DFT results

r2SCAN+rVV10 gives Sr3Sc2Bi4 (C2/m) a bulk modulus B of 28 GPa.